When a neutral vacancy on the Fr sublattice in Fr2WF6 (Fm-3m, cubic) (36-atom cell) is calculated with GGA-PBEsol (remark: doubtful: the average over energy may be far from the value at the Fermi level itself, and can even change the other way), the density of states N(E) averaged over approximately E_F ± 0.4 eV is 0.960 states/eV per atom.

When NbPd2 (Immm) is calculated with r2SCAN+rVV10, the density of states N(E) averaged over approximately E_F ± 0.4 eV is 0.609 states/eV per atom.

We ran GAM on a W-for-Ti substitution in ZrTiSe4 (P2/m, monoclinic) (1 in 4) and found that its density of states N(E) averaged over approximately E_F ± 0.4 eV is 0.425 states/eV per atom.

When Sc6AsP2Sb3 (C2/m, monoclinic) (-1.5% biaxial strain in the (010) plane) is calculated with HSE06 hybrid DFT, the density of states N(E) averaged over approximately E_F ± 0.4 eV is 0.142 states/eV per atom, the energy relative to the unstrained structure is 5.257 meV/atom and the average in-plane normal stress (+ tensile, − compressive) is -2.591 GPa.

When NiSi2 (Fm-3m) is calculated with DFT-LDA, the density of states N(E) averaged over approximately E_F ± 0.4 eV is 0.329 states/eV per atom.

When HfTi4MoN6 (P4/mmm, tetragonal) is calculated with HISS, the density of states N(E) averaged over approximately E_F ± 0.4 eV is 0.371 states/eV per atom.

We ran HISS on an Al-for-Fe substitution (next to 8 Fe) in Fe6Co2PtNi (P4mm, tetragonal) (16.7% Al) (remark: doubtful: it relaxed to a cell whose proportions differ from the given one's by over 8%) and found that its density of states N(E) averaged over approximately E_F ± 0.4 eV is 0.204 states/eV per atom, its degree of spin polarisation around E_F is 3.10 %, its net spin magnetisation per cell is 21.11 μ_B and its maximum local spin moment is 3.599 μ_B.

When a neutral Al-on-Cu antisite (site 2 of 3) in Ti5Cu3Al2 (P3m1, trigonal) (40-atom cell) is calculated with r2SCAN+D3(BJ), the density of states N(E) averaged over approximately E_F ± 0.4 eV is 0.754 states/eV per atom.

When ZrW2MoS8 (Pmm2) is calculated with rev-vdW-DF2, the density of states N(E) averaged over approximately E_F ± 0.4 eV is 0.295 states/eV per atom.

When TaNbGa (I4mm, tetragonal) is calculated with OFR2, the density of states N(E) averaged over approximately E_F ± 0.4 eV is 0.815 states/eV per atom.

When FePd2PtNi4 (P2/m, monoclinic) is calculated with BEEF-vdW, the density of states N(E) averaged over approximately E_F ± 0.4 eV is 1.149 states/eV per atom, the degree of spin polarisation around E_F is -56.65 % and the maximum local spin moment is 3.113 μ_B.

When ScCo2AlGa (Cmmm, orthorhombic) (1 + 1 superlattice) is calculated with HSE06 hybrid DFT, the density of states N(E) averaged over approximately E_F ± 0.4 eV is 0.403 states/eV per atom.

When CaPdPb4 (Cmcm, orthorhombic) (on the lattice of CaPdIn4) is calculated with GGA-PBEsol, the density of states N(E) averaged over approximately E_F ± 0.4 eV is 0.412 states/eV per atom.

When Cr3GeC (Cmcm, orthorhombic) is calculated with GGA-PBEsol, the density of states N(E) averaged over approximately E_F ± 0.4 eV is 1.017 states/eV per atom, the degree of spin polarisation around E_F is 4.28 % and the maximum local spin moment is 0.598 μ_B.

We ran HSE06 hybrid DFT on Sr9YAg4Zn2 (Cm, monoclinic) (middle pair) and found that its density of states N(E) averaged over approximately E_F ± 0.4 eV is 0.706 states/eV per atom.

When TiTaNbC3 (Imm2) is calculated with r2SCAN meta-GGA, the density of states N(E) averaged over approximately E_F ± 0.4 eV is 0.303 states/eV per atom.

We ran r2SCAN meta-GGA on a neutral Ru-on-Co antisite in ZrRuCo2B (P4/mmm, tetragonal) (30-atom cell) and found that its density of states N(E) averaged over approximately E_F ± 0.4 eV is 0.338 states/eV per atom, its degree of spin polarisation around E_F is -40.79 %, its net spin magnetisation per cell is 6.985 μ_B and its maximum local spin moment is 0.918 μ_B.

When MnFe5PdNi3 (P4mm, tetragonal) is calculated with HSEsol, the density of states N(E) averaged over approximately E_F ± 0.4 eV is 0.396 states/eV per atom, the degree of spin polarisation around E_F is -45.36 % and the maximum local spin moment is 3.849 μ_B.

We ran r2SCAN meta-GGA on a Zr-for-Hf substitution in Ba3ScHf2O9 (P-3m1, trigonal) (1 in 4) and found that its density of states N(E) averaged over approximately E_F ± 0.4 eV is 0.616 states/eV per atom.

When θ-manganese mononitride is calculated with AM05, the density of states N(E) averaged over approximately E_F ± 0.4 eV is 0.455 states/eV per atom and the maximum local spin moment is 3.142 μ_B. Measurements on MnN (θ, tetragonally distorted rocksalt, I4/mmm) find an ordered moment of 3.3 μB (for Mn, 298 K, neutron powder diffraction).

We ran r2SCAN meta-GGA on Ti2RhNiAg2Al2 (F222, orthorhombic) and found that its density of states N(E) averaged over approximately E_F ± 0.4 eV is 0.623 states/eV per atom and its relative energy E_rel (reference: P-4m2 ordering) is 86.40 meV/atom.

When a Sn-for-In substitution in Ag3In (C2/m, monoclinic) (1 in 8) is calculated with HSE06 hybrid DFT, the density of states N(E) averaged over approximately E_F ± 0.4 eV is 0.265 states/eV per atom.

We ran r2SCAN+rVV10 on CaBe2Ge2-type ThCo2P2 and found that its density of states N(E) averaged over approximately E_F ± 0.4 eV is 0.347 states/eV per atom, its degree of spin polarisation around E_F is 6.04 % and its maximum local spin moment is 0.924 μ_B.

When Pt4AlGa3 (Im-3m, cubic) is calculated with r2SCAN meta-GGA, the density of states N(E) averaged over approximately E_F ± 0.4 eV is 0.378 states/eV per atom and the frequency of the highest optical mode at Γ in the computed cell is 230.3 1/cm.

We ran HSE06 hybrid DFT on CuSn4 (Ccce, orthorhombic) and found that its density of states N(E) averaged over approximately E_F ± 0.4 eV is 0.379 states/eV per atom and its frequency of the highest optical mode at Γ in the computed cell is 153.6 1/cm.

When a neutral P vacancy in Ga4N3P (R3m) (32-atom cell) is calculated with r2SCAN meta-GGA, the density of states N(E) averaged over approximately E_F ± 0.4 eV is 0.119 states/eV per atom.

We ran GGA-PBEsol on Pb2Ge7Si (Imm2, orthorhombic) and found that its density of states N(E) averaged over approximately E_F ± 0.4 eV is 0.112 states/eV per atom and its frequency of the highest optical mode at Γ in the computed cell is 337.9 1/cm.

When V2TeSe3 (P-3m1, trigonal) is calculated with r2SCAN+D3(BJ), the density of states N(E) averaged over approximately E_F ± 0.4 eV is 0.567 states/eV per atom, the degree of spin polarisation around E_F is 72.22 %, the frequency of the highest optical mode at Γ in the computed cell is 307.3 1/cm and the maximum local spin moment is 1.457 μ_B.

When Ti2GaC MAX phase (P6_3/mmc, hexagonal) is calculated with r2SCAN meta-GGA, the density of states N(E) averaged over approximately E_F ± 0.4 eV is 0.358 states/eV per atom.

We ran OFR2 on ScPd (Pm-3m, cubic) and found that its density of states N(E) averaged over approximately E_F ± 0.4 eV is 0.667 states/eV per atom.

When HfNbZr2Ti4As4 (Amm2, orthorhombic) is calculated with HSE06 hybrid DFT, the density of states N(E) averaged over approximately E_F ± 0.4 eV is 0.433 states/eV per atom.

We ran GGA-PBEsol on ZrTaMo3 (Fmm2, orthorhombic) and found that its density of states N(E) averaged over approximately E_F ± 0.4 eV is 0.802 states/eV per atom.